| Crystal | Symmetry | System | Theory | Result | measured |
|---|---|---|---|---|---|
| Nb₂SrBa₃O₉ | P3̄m1 | -4.5% biaxial strain in the (10-10) plane, other dimensions held | r2SCAN+D3(BJ)+SOC | computed minimum direct energy gap 3.522 eV | - |
| GaZnAgSe₃ | Cm | - | HSE06 | magnetization M 0.00 μB per atom | - |
| SrS | Pm3̄m | - | r²SCAN | enthalpy of formation -2.17 eV per atom | SrS (cubic, Fm-3m): formation enthalpy = -452.7 kJ/mol (298 K) |
| C | Fd3̄m | B–B defect pair (BC–BC) | HSE06 | binding energy (Fermi energy at the valence band edge, > 0 is attractive) 1.80 eV; binding energy (Fermi energy at mid-gap, > 0 is attractive) -2.20 eV; binding energy (Fermi energy at the conduction band edge, > 0 is attractive) -2.28 eV; binding energy (neutral defects, > 0 is attractive) 1.80 eV | - |